First-principles data

Compound	Symmetry	Method	Cell volume V (hexagonal axes) [Å³]	Number of formula units Z
K2Zn3ScF12	R-3m	r²SCAN	833.8	3